Simulation summary

| Formula | Theory | Remark | Log10 of the compensating charge per cm³ |
|---|---|---|---|
| 4H-SiC, doped with 10^17.8 cm⁻³ Al, grown at 1600 °C with anion share 1 and 10^−1 bar of hydrogen, annealed at 1200 °C | HSE06 defect energies in mass action | hydrogen from H2 or its compound with the anion, whichever gives it the lower chemical potential; an upper limit | 12 |